crystal; symmetry; theory; remark; net magnetic moment [μB/formula unit]
Co4AgNi; P-6m2; PBEsol; another spin order may be lower; 7.35
NiIrGa2; Fm-3m; r2SCAN; -; 0.00
NaVF3; Pnma; r²SCAN+U; -; 0.00
K2Au; I4/mmm; PBE; -; 0.00
Ta3In; Fm-3m; r2SCAN; -; 0.00
ScTi3Pt3AuGe4; Pmm2; r2SCAN; -; 0.00
YRu2Si2; I4/mmm; r2SCAN; -; 0.00
Mg2NiH4 (magnesium nickel hydride); I4_1/a; r2SCAN; -; 0.00
Ca2Pd2Ge; Fdd2; r2SCAN; -; 0.00
Ga2Mo3O12 (gallium molybdate); R-3c; r²SCAN+U; -; 0.00
YMn6AlO9; Cm; r²SCAN+U; -; 0.00
Na3Sc(BO3)2; P21/c; r2SCAN; -; 0.00
SmFe2Sb2; I4/mmm; PBE; another spin order may be lower; 11.11
MgCdV2O6; P2_1/m; r2SCAN; -; 2.0
NdAg2Si2; I4/mmm; r2SCAN; 4f moments left out; 0.00
InSbO3; Pnma; r²SCAN+rVV10; -; 0.00
Ag2BiNbO6; R3; r2SCAN; -; 0.00
W3CrB3; Cmcm; r2SCAN; -; 0.00
Ti2CSe; P6_3/mmc; r2SCAN; -; 0.00
Mg3Nb6O11; P-3m1; r²SCAN0; -; 0.00
CsRbAu2; C2/c; r2SCAN; -; 0.00
Zr2V2C3; C2/m; revTPSS; -; 0.00
Ni5Ag; P4/mmm; PBEsol; another spin order may be lower; 2.92
Ca2Pt(OH)2S2; C2/m; r2SCAN; -; 0.00
Fe3Co7; C2/m; r²SCAN+rVV10; -; 21.93
Mn4Al11; P-1; r2SCAN; -; 2.17
ZrCo4P2; P42/mnm; PBEsol; other calculations of this phase find no net moment; 1.00
Sn2CrMoS8; P3m1; r2SCAN; not the ground state; 2.04
K2Co(NO2)2Cl2; P-1; r²SCAN+U; -; 0.00
Zr4Rh2N; Fd-3m; r2SCAN; -; 0.00
CoAu2InSn; P3m1; WC; another spin order may be lower; 1.54
Ga4Sb3As; I-42m; r²SCAN+rVV10; -; 0.00